We ran DFT-PBEsol on cubic SrRuO$_{3}$ (remark: doubtful) and found that its volume of the conventional unit cell is 59.71 Å³ and its number of formula units Z is 1. We ran PET-OMAD-S (machine-learned potential) on RhPtCu$_{4}$ (space group P4/mmm) and found that its cell volume (6 atoms) is 74.22 Å³. When InAlAsSb (space group Pmm2) is calculated with revPBE+D3(BJ), the cell volume V (4 atoms) is 112.1 Å³. We ran DFT-PBEsol on cubic NbC and found that its unit cell volume is 87.93 Å³, its number of atoms in the cell is 8 and its volume per atom is 10.99 Å³. When Y$_{3}$Bi$_{2}$S (space group P$\bar{3}$m1) is calculated with DFT-PBEsol, the cell volume V (6 atoms) is 160.4 Å³. When Si2GeSn (space group Cm) is calculated with PET-OMAD-S (machine-learned potential), the unit cell volume is 397.5 Å³ and the number of formula units Z is 4. We ran PET-OMat-S (machine-learned potential) on Hf$_{4}$TiMoSi$_{4}$ (space group P4/m) and found that its unit cell volume (Z = 1) is 169.8 Å³. When MgTiPt2 (space group P4/mmm) is calculated with DFT (LDA), the volume of the unit cell is 59.51 Å³ and the number of formula units Z is 1. We ran DFT-r2SCAN on Zr$_{3}$Ru$_{4}$Ga (space group C2/m) and found that its unit cell volume (Z = 2) is 261.3 Å³. When Ra$_{2}$TiTcO$_{6}$ (space group Amm2) is calculated with DFT-r2SCAN, the unit cell volume (20 atoms) is 272.2 Å³. When CsRbSrSe$_{2}$O$_{8}$ (space group R3m) is calculated with DFT-HSE06, the unit cell volume (hexagonal axes, Z = 3) is 685.6 Å³. We ran DFT-r2SCAN on Mn(N$_{2}$H$_{4}$)(SO$_{4}$) (space group Pccn) and found that its cell volume (48 atoms) is 455.0 Å³.